DFT-r2SCAN gives Ti2MoCu in #123 a n(Ti 3d) per atom summed over filled states of 2.9, an occupied Ti 3d band center relative to the Fermi level of -1.65 eV, a n(Mo 4d) per atom summed over filled states of 5.6, an occupied Mo 4d band center relative to the Fermi level of -1.85 eV, a n(Cu 3d) per atom summed over filled states of 9.6 and an occupied Cu 3d band center relative to the Fermi level of -3.46 eV.

DFT-r2SCAN gives Pd2Pt9Zn in #123 a n(Pd 4d) per atom summed over filled states of 9.3, an occupied Pd 4d band center relative to the Fermi level of -2.79 eV, a n(Pt 5d) per atom summed over filled states of 9.0, an occupied Pt 5d band center relative to the Fermi level of -3.31 eV, a n(Zn 3d) per atom summed over filled states of 10 and an occupied Zn 3d band center relative to the Fermi level of -7.15 eV.

DFT-r2SCAN gives Cs4H4Te2O10·10H2O in #2 a n(Cs 5p) per atom summed over filled states of 6.0, a mean energy of the filled cesium 5p states measured from the valence band edge of -5.72 eV, a n(H 1s) per atom summed over filled states of 0.4, a mean energy of the filled hydrogen 1s states measured from the valence band edge of -6.24 eV, a n(Te 5s) per atom summed over filled states of 0.7 and a mean energy of the filled tellurium 5s states measured from the valence band edge of -9.27 eV.

r²SCAN+rVV10 gives Ba8RhP3Br4 in #166 a n(Ba 5p) per atom summed over filled states of 6.0, a mean energy of the filled barium 5p states measured from the valence band edge of -12.79 eV, a n(Rh 4d) per atom summed over filled states of 9.2, a mean energy of the filled rhodium 4d states measured from the valence band edge of -0.48 eV, a n(P 3p) per atom summed over filled states of 5.0 and a mean energy of the filled phosphorus 3p states measured from the valence band edge of -0.43 eV.

r²SCAN+rVV10 gives PaSbS4 in #12 a n(Pa 6d) per atom summed over filled states of 2.7, a n(Pa 5f) per atom summed over filled states of 1.6, a mean energy of the filled protactinium 5f states measured from the valence band edge of -1.62 eV, a n(Sb 5s) per atom summed over filled states of 1.9, a mean energy of the filled antimony 5s states measured from the valence band edge of -7.63 eV and a n(Sb 5p) per atom summed over filled states of 2.2.

DFT-r2SCAN gives MnNi6Cu5 in #10 a n(Mn 3d) per atom summed over filled states of 5.7, an occupied Mn 3d band center relative to the Fermi level of -2.72 eV, a n(Ni 3d) per atom summed over filled states of 8.9, an occupied Ni 3d band center relative to the Fermi level of -1.65 eV, a n(Cu 3d) per atom summed over filled states of 9.7 and an occupied Cu 3d band center relative to the Fermi level of -3.04 eV.

r²SCAN+rVV10 predicts that LiGa(NH2)4 in #14 has a n(H 1s) per atom summed over filled states of 0.4 and a mean energy of the filled hydrogen 1s states measured from the valence band edge of -5.53 eV.

DFT-r2SCAN predicts that Ca3Hg2 in #127 has a n(Hg 5d) per atom summed over filled states of 10 and an occupied Hg 5d band center relative to the Fermi level of -7.69 eV.

r²SCAN+rVV10 gives Cs2Li2PaS4 in #12 a n(Cs 5p) per atom summed over filled states of 5.9, a mean energy of the filled cesium 5p states measured from the valence band edge of -9.81 eV, a n(Pa 6d) per atom summed over filled states of 2.4, a n(Pa 5f) per atom summed over filled states of 1.8, a mean energy of the filled protactinium 5f states measured from the valence band edge of -1.22 eV and a n(S 3p) per atom summed over filled states of 4.9.

DFT-r2SCAN predicts that Pd3Pt2 in I4/mmm has a n(Pd 4d) per atom summed over filled states of 9.2, an occupied Pd 4d band center relative to the Fermi level of -2.73 eV, a n(Pt 5d) per atom summed over filled states of 8.9 and an occupied Pt 5d band center relative to the Fermi level of -3.12 eV.

DFT-r2SCAN gives TiFeRhAl in #216 a n(Ti 3d) per atom summed over filled states of 2.8, a mean energy of the filled titanium 3d states measured from the valence band edge of -2.56 eV, a n(Fe 3d) per atom summed over filled states of 7.0, a mean energy of the filled iron 3d states measured from the valence band edge of -1.50 eV, a n(Rh 4d) per atom summed over filled states of 8.3 and a mean energy of the filled rhodium 4d states measured from the valence band edge of -3.64 eV.

DFT-r2SCAN predicts that Cs2RbRuF6 in #225 has a n(F 2p) per atom summed over filled states of 5.7 and a mean energy of the filled fluorine 2p states measured from the valence band edge of -5.16 eV.

DFT-r2SCAN predicts that RbLiNd2Mo4O16 in #15 has a n(Rb 4p) per atom summed over filled states of 6.0, a mean energy of the filled rubidium 4p states measured from the valence band edge of -7.54 eV, a n(Nd 5d) per atom summed over filled states of 1.1, a mean energy of the filled neodymium 5d states measured from the valence band edge of -2.97 eV, a n(Mo 4d) per atom summed over filled states of 3.4 and a mean energy of the filled molybdenum 4d states measured from the valence band edge of -3.78 eV.

DFT-r2SCAN gives Ni6SbTe2 in I4mm a n(Ni 3d) per atom summed over filled states of 8.9, an occupied Ni 3d band center relative to the Fermi level of -1.95 eV, a n(Sb 5s) per atom summed over filled states of 1.6, an occupied Sb 5s band center relative to the Fermi level of -11.19 eV, a n(Sb 5p) per atom summed over filled states of 3.6 and an occupied Sb 5p band center relative to the Fermi level of -5.35 eV.

DFT-r2SCAN predicts that Ac2AsO2 in #2 has a n(Ac 6d) per atom summed over filled states of 1.3, a mean energy of the filled actinium 6d states measured from the valence band edge of -2.97 eV, a n(Ac 5f) per atom summed over filled states of 0.4, a mean energy of the filled actinium 5f states measured from the valence band edge of -2.60 eV, a n(As 4s) per atom summed over filled states of 1.6 and a mean energy of the filled arsenic 4s states measured from the valence band edge of -9.39 eV.

DFT-r2SCAN gives BaYZn2Ge2 in #194 a n(Ge 4s) per atom summed over filled states of 1.6, an occupied Ge 4s band center relative to the Fermi level of -8.81 eV, a n(Ge 4p) per atom summed over filled states of 3.9 and an occupied Ge 4p band center relative to the Fermi level of -2.52 eV.